First-principles data

r²SCAN run on Sc6CuZn3 [P21/m, No. 11] finished: number of electrons in occupied 3d states per Sc atom = 2.0, Sc 3d-band center vs. EF (occupied states) = -1.37 eV, number of electrons in occupied 3d states per Cu atom = 9.6, Cu 3d-band center vs. EF (occupied states) = -3.43 eV, number of electrons in occupied 3d states per Zn atom = 9.9, Zn 3d-band center vs. EF (occupied states) = -7.19 eV
SevenNet-0 (machine-learned potential) run on In4GaPSb4 [Imm2, No. 44] finished: G_VRH = 13.02 GPa, Hill Young's modulus EH = 35.19 GPa, Poisson's ratio (Hill) = 0.351, empirically estimated Vickers hardness = 1.966 GPa, polycrystalline longitudinal sound velocity = 3.285 km s⁻¹, isotropic aggregate VS = 1.573 km s⁻¹
r2SCAN shifted to the HSE06 gap run on ThCmO4 [I41/amd] finished: calculated onset energy in excess of the band gap Eg = 0.18 eV, direct absorption onset at α = 10 μm⁻¹ = 2.93 eV, α_dir(589 nm) = 7.4 per μm, photovoltaic efficiency limit of a 0.5 μm film from direct optical transitions = 27.5 %
r²SCAN run on Fe2Ge3 [Pcca] finished: net magnetic moment μ = 0.0 μ_B/atom
r2SCAN+rVV10 run on hexagonal Si3N4(10-10)/MgSe(100) junction finished: work of separation per unit area = 1.63 J/m², shortest film–substrate distance = 2.00 Å, potential step due to the interface dipole = 0.62 eV
r²SCAN run on Zr2CoGe [Pmn21, No. 31] finished: cell volume per atom = 18 Å^3/atom
r2SCAN + spin-orbit coupling run on HgZnO2 [R-3m, No. 166], electrons as charge carriers (remark: The undoped crystal's own electrons and holes change the coefficient by 10 μV/K or more up to 10¹⁸ per cm³ at 900 K, and the second set's often at heavier doping and lower temperature too. Those values hang on the gap, and on giving electrons and holes the same relaxation time. r2SCAN usually makes a gap too narrow. HSE06 gives these bands a gap of 2.28 eV) finished: Seebeck coefficient α for a doping density of 1e+18/cm³ at 600 K = -468 uV/K, Seebeck coefficient α for a doping density of 1e+19/cm³ at 600 K = -274 uV/K, Seebeck coefficient α for a doping density of 1e+20/cm³ at 600 K = -111 uV/K
r²SCAN run on AgPdF6(01-1) slab [P-1, No. 2], terminated by F over F and F finished: on-site magnetic moment μ of the outermost Ag atoms = 0.46 Bohr magnetons
r²SCAN run on CdAl4As4Se [R3m, No. 160] finished: electron Fröhlich coupling constant = 0.351, e⁻ polaron binding energy = 13 meV, electron polaron effective mass = 0.37 mₑ, hole Fröhlich coupling constant = 0.452, hole polaron binding energy = 17 meV, mean LO phonon frequency ωLO = 38 meV
r²SCAN run on Y6PdAu5 [Cmmm] finished: imaginary part of the interband dielectric function at 3 eV = 6.0, imaginary part of the interband dielectric function at 5 eV = 8.3
r2SCAN+rVV10 with HSE06 band edges run on Te4O9 [R-3, No. 148], C on the O site (C_O), site 18f at 0.03 0.77 0.55 (remark: further charges may be stable) finished: 300 K emission peak width (FWHM) for capture of a VBM hole by the +3 charge state = 0.66 eV
r2SCAN+rVV10 run on Y2GeTe [R3m, No. 160] finished: formation energy = -1.3 eV per atom
r²SCAN run on Ra3IrO6 [C2/m, No. 12] finished: hole effective mass along [010] = 1.6 mₑ, hole eff. mass (10° from ab-plane normal) = 9.2 mₑ, mh at 10° to [100] = 11 mₑ
r²SCAN run on non-crystalline HfO2–Al2O3–TiO2 (79.8 mol% HfO2, 12.4 mol% Al2O3, 7.9 mol% TiO2) (remark: a learned potential made the glass) finished: total dielectric constant (electronic + ionic) = 17.048
PBEsol run on ThCr2Si2C(113) slab [P4/mmm, No. 123] finished: vacuum work function = 4.1 eV
PBEsol run on Ti6C3N2 [C2/m, No. 12], -2% biaxial strain in the (010) plane finished: average DOS within approximately ±0.4 eV of the Fermi level = 0.341 states/eV per atom, strain energy per atom = 14.17 meV/atom, direction-averaged in-plane stress σip (positive for tension) = -10.91 GPa